| compound | space group | functional | total oscillator strength of the first bright exciton [per nm³] | height of the lowest singlet exciton above the lowest triplet [meV] | best-polarised oscillator strength of the first bright exciton [per nm³] | binding energy of the lowest singlet exciton by the Bethe-Salpeter equation [eV] | height of the first bright exciton above the lowest singlet [meV] | separation of the lowest singlet from the first that isn't dark [meV] |
|---|---|---|---|---|---|---|---|---|
| Ba2P2TeO9 | P-1 | the Bethe-Salpeter equation (on r²SCAN's bands) | 0.32 | 555.8 | 1.0 | 0.945 | 32 | 32 |